Simulation summary

With r2SCAN+rVV10, we obtain for Dy4Hg5Zn2 in P2/m a unit-cell volume of 254.9 Å³, a number of atoms in the cell of 11 and a volume per atom of 23.17 Å³.
With r²SCAN, we obtain for alpha-elemental iron a unit-cell volume of 23.75 Å³ and a number of atoms in the cell of 2.
Calculations on Zr8Pd5Pt3Sn2Ge2Si4 in Cm with HSE06 yield a unit-cell volume (Z = 2) of 932.9 Å³.
With r²SCAN, we obtain for CeCuAl4 in Cmcm a unit-cell volume (Z = 4) of 436.6 Å³.
Calculations on potassium metagallate (KGaO2) in I-42d with rev-vdW-DF2 yield a unit-cell volume (16 atoms) of 243.0 Å³.
With PET-OMAD-S (machine-learned potential), we obtain for NbCuSn in P63/mmc a unit-cell volume (6 atoms) of 99.37 Å³.
Calculations on AlB4NP4 in R3m with r²SCAN yield a unit-cell volume (hexagonal axes, Z = 3) of 359.7 Å³ and a volume per atom of 11.99 Å³.
Calculations on AgNaZnSiTe4 in I-4 with PET-MAD-S 1.6 (machine-learned potential) yield a unit-cell volume (16 atoms) of 501.8 Å³.